Simulation summary

crystal & space group & case & lab value & theory & calculated E_g [eV] \\
\hline
WIr4Ag3 intermetallic & No. 139 & - & - & HSE06 hybrid DFT & 0.0 \\
BiGeTe3 & No. 162 & - & - & GW (G0W0@r2SCAN) & 0.8 \\
cubic GeTe & Fm-3m & - & GeTe (amorphous): optical gap 0.7 eV (298 K, Tauc extrapolation, optical absorption) & HSE06 hybrid DFT & 0.5 \\
CsBrI2 & No. 166 & - & - & HISS & 2.8 \\
LiLa2O3H (0 1 0) & No. 71 & 3.7 Å thick & - & r2SCAN meta-GGA & 3.9 \\
In6GaSn2 intermetallic & No. 12 & (1 0 0) surface plane, 12.4 Å thick & - & optB88-vdW & 0.0 \\
C20H18F4N2NiO6 & P-1 & - & - & r2SCAN+rVV10 & 3.1 \\
LaAc4N5 (lanthanum actinium nitride) & No. 79 & - & - & HSE06 hybrid DFT & 0.8 \\
Li2HgGa2I6 & P-1 & - & - & r2SCAN+rVV10 & 2.1 \\
Sr2Zn3As2O2 & No. 139 & - & - & HSE06 hybrid DFT & 1.5 \\
Co3RhIr12 intermetallic & No. 123 & - & - & HSE06 hybrid DFT & 0.0 \\
AgScS2 & P3m1 & on the lattice of AgAlS2 & - & HSE06 hybrid DFT & 1.9 \\